Task: estimate the r²SCAN+U+rVV10 result for NaV3Br8 [R-3m, No. 166].
Answer: E_form -1.23 eV atom⁻¹